compound; symmetry; case; functional; remark; result; experimental value
orthorhombic NaCdSb; Pnma; conduction-band electrons; HSE06 + spin-orbit coupling; -; "Seebeck coefficient at 900 K (doping 1e+18 per cm³) -251 μV/K; Seebeck coefficient at 900 K (doping 1e+19 per cm³) -325 μV/K; Seebeck coefficient at 900 K (doping 1e+20 per cm³) -186 μV/K; Seebeck coefficient at 900 K (doping 1e+21 per cm³) -92 μV/K"; -
hexagonal HfNi6Ge6; P6/mmm; +1.5% (0001) biaxial strain; LDA; -; density of states within about 0.4 eV of the Fermi level 0.589 states/eV per atom; -
cubic Y6Zn23; Fm-3m; -; r²SCAN; -; "states at the Fermi level per eV per atom of its element (Y 4d) 0.76; states at the Fermi level per eV per atom of its element (Zn 3d) 0.007"; -
PbFCl-type NdSF; -; Nd monovacancy; r2SCAN with HSE06 band edges; further charges may be stable; "zero phonon line (electron capture at charge -2) 0.92 eV; relaxation energy (electron capture at charge -2) 0.58 eV; mean phonon energy (electron capture at charge -2) 30 meV; lower bound on the Huang Rhys factor (electron capture at charge -2) 19.7; classical barrier to nonradiative capture (electron capture at charge -2) 0.05 eV"; -
Co3O4; Fd-3m; -; r²SCAN; -; "density 6.13 g/cm³; energy above competing phases -99 meV/atom; cohesive energy 4.98 eV/atom"; density = 6.07 g/cm³ (288 to 298 K), cohesive energy = 4.6535 eV per atom (cubic, 0 K)
monoclinic ZrSn2S4Se2; Cm; -; PET-OMat-S+D3(BJ) (machine-learned potential); -; "shear modulus (Hill average) 17.36 GPa; Young's modulus (Hill average) 43.86 GPa; Poisson's ratio (Hill average) 0.263"; -
PbInS2Cl; P21/m; -; r2SCAN+rVV10 shifted to the HSE06 gap; -; "refractive index at long wavelengths 2.46; electronic permittivity 6.06; refractive index at 589 nm 2.64; birefringence at long wavelengths 0.247; birefringence at 589 nm 0.336; onset of direct absorption at 1 per μm 3.09 eV"; -
cubic AlTi3N4; Pm-3m; (100) slab; r²SCAN; -; surface energy 1.39 J/m²; -